At the Boltzmann equation in r2SCAN level, Mg<sub>2</sub>PdO<sub>4</sub> (No. 74) shows an orientation-averaged phonon thermal conductivity at 300 K from r²SCAN Boltzmann transport calculations of 38.99 W/m·K. According to Boltzmann equation in r2SCAN+rVV10, Ra3SiO (Pnma) (temperature: 300) has an orientation-averaged phonon thermal conductivity at 300 K from r²SCAN Boltzmann transport calculations of 1.11 W/m·K, a 300 K lattice thermal conductivity (LTC) in the lowest-κ direction from r2SCAN Boltzmann transport calculations of 1.03 W/m·K and a max-to-min anisotropy ratio of the phonon thermal conductivity at 300 K from r²SCAN BTE calculations of 1.13. At the Boltzmann equation in r2SCAN+rVV10 level, HoPS<sub>4</sub> (No. 142) (temperature: 300) shows an orientation-averaged phonon thermal conductivity at 300 K from r²SCAN Boltzmann transport calculations of 1.61 W/m·K, a 300 K lattice thermal conductivity (LTC) in the lowest-κ direction from r2SCAN Boltzmann transport calculations of 1.53 W/m·K, a max-to-min anisotropy ratio of the phonon thermal conductivity at 300 K from r²SCAN BTE calculations of 1.15, a r2SCAN+vdW average phonon linewidth-to-frequency ratio at 300 K of 3.1 % and a relative coherence contribution to the lattice thermal conductivity at 300 K (dispersion-corrected r2SCAN) of 18 %. According to Boltzmann equation in r2SCAN, ThNCl (No. 129) (temperature: 300) has an orientation-averaged phonon thermal conductivity at 300 K from r²SCAN Boltzmann transport calculations of 7.98 W/m·K. According to Boltzmann equation in r2SCAN, La<sub>2</sub>GaAlO<sub>6</sub> (No. 148) (temperature: 300, grain: 20) has an orientation-averaged phonon thermal conductivity at 300 K from r²SCAN Boltzmann transport calculations of 4.75 W/m·K, a 300 K lattice thermal conductivity (LTC) in the lowest-κ direction from r2SCAN Boltzmann transport calculations of 4.38 W/m·K, a max-to-min anisotropy ratio of the phonon thermal conductivity at 300 K from r²SCAN BTE calculations of 1.25, a mean fractional phonon linewidth at T = 300 K from r²SCAN Boltzmann transport calculations of 2.7 %, a Wigner coherence term as a fraction of the total lattice thermal conductivity at 300 K (r2SCAN, Boltzmann transport) of 11 % and a κ<sub>L</sub> (r2SCAN, T = 300 K, grain size 20 nm) of 3.2 W/m·K. At the Boltzmann equation in r2SCAN level, BaPtF6 (R-3) (temperature: 300) shows an orientation-averaged phonon thermal conductivity at 300 K from r²SCAN Boltzmann transport calculations of 2.66 W/m·K. At the Boltzmann equation in r2SCAN level, LiLa2TaO6 (P21/c) shows an orientation-averaged phonon thermal conductivity at 300 K from r²SCAN Boltzmann transport calculations of 2.12 W/m·K. At the Boltzmann equation in r2SCAN level, K2TaSbO6 (Imma) (temperature: 300, grain: 20) shows an orientation-averaged phonon thermal conductivity at 300 K from r²SCAN Boltzmann transport calculations of 4.47 W/m·K, a 300 K lattice thermal conductivity (LTC) in the lowest-κ direction from r2SCAN Boltzmann transport calculations of 4.03 W/m·K, a max-to-min anisotropy ratio of the phonon thermal conductivity at 300 K from r²SCAN BTE calculations of 1.26, a mean fractional phonon linewidth at T = 300 K from r²SCAN Boltzmann transport calculations of 1.7 %, a Wigner coherence term as a fraction of the total lattice thermal conductivity at 300 K (r2SCAN, Boltzmann transport) of 10 % and a κ<sub>L</sub> (r2SCAN, T = 300 K, grain size 20 nm) of 2.6 W/m·K.